Computed values

## RbSbS₂ [C2/c], gap: HSE06, wavelength: 589, thickness: 500
r²SCAN with independent particles and HSE06's gap, where absorption reaches 1 per μm results
remark: by direct transitions alone, 0.18 eV above the indirect gap
threshold energy hν for an absorption coefficient of 1 per micron: 2.68 eV

## CaBaSi [P4/nmm]
r²SCAN with independent particles and r²SCAN's gap, where absorption reaches 1 per μm results
threshold energy hν for an absorption coefficient of 1 per micron: 0.25 eV

## CsKTeO3 [P-3m1]
an independent-particle absorption spectrum (r²SCAN, shifted to HSE06's gap) results
remark: by direct transitions alone, 0.16 eV above the indirect gap
threshold energy hν for an absorption coefficient of 1 per micron: 4.84 eV

## P4S5 [P21/m], gap: HSE06, wavelength: 589, thickness: 500
r²SCAN with independent particles and HSE06's gap, where absorption reaches 1 per μm results
threshold energy hν for an absorption coefficient of 1 per micron: 3.35 eV

## Nb₃Ca₄NaS₁₂ [P2₁/c], gap: HSE06, wavelength: 589, thickness: 500
r²SCAN with independent particles and HSE06's gap, where absorption reaches 1 per μm results
threshold energy hν for an absorption coefficient of 1 per micron: 3.11 eV

## Nb₂BaO₄ [Pbcm], gap: HSE06, wavelength: 589, thickness: 500
r²SCAN with independent particles and HSE06's gap, where absorption reaches 1 per μm results
remark: by direct transitions alone, 0.13 eV above the indirect gap
threshold energy hν for an absorption coefficient of 1 per micron: 1.59 eV

## Al₂SrTe₄ [I422]
r²SCAN with independent particles and HSE06's gap, where absorption reaches 1 per μm results
remark: by direct transitions alone, 0.91 eV above the indirect gap
threshold energy hν for an absorption coefficient of 1 per micron: 3.12 eV